{"formula": "Mg₂Ag₇InSb₂", "sg": "Cmmm", "xc": "r²SCAN", "average Bader charge of Mg [e]": 1.59, "average Bader charge of Ag [e]": -0.26, "average Bader charge of In [e]": 0.46, "average Bader charge of Sb [e]": -0.90}
{"formula": "Ba₃InZr₂O₉", "sg": "P3̄m1", "xc": "r²SCAN", "average Bader charge of Ba [e]": 1.59, "average Bader charge of In [e]": 1.97, "average Bader charge of Zr [e]": 2.63, "average Bader charge of O [e]": -1.33}